## Li4ZrCO6 (space group C2)
r²SCAN+rVV10 results
cell volume V: 255.8 Å³
number of formula units Z: 2

## ordered Zr0.75Ti0.25O2 (space group I-42m)
PBE+SOC results
volume of the unit cell: 271.5 Å³
number of atoms in the cell: 24

## CsGeI2Br (space group Pmmm)
optB88-vdW results
unit-cell volume: 200.3 Å³
number of atoms in the cell: 5
volume per atom: 40.06 Å³

## beta-ZrSb2
r²SCAN results
volume of the unit cell: 291.7 Å³
number of formula units Z: 4